* Sc2CoNi (P4/mmm): DFT (r2SCAN) volume per atom 15.6 Å3/atom
* InWTi2 (P4/mmm), +2% uniaxial strain along [110]: optB86b-vdW volume per atom 17.4 Å3/atom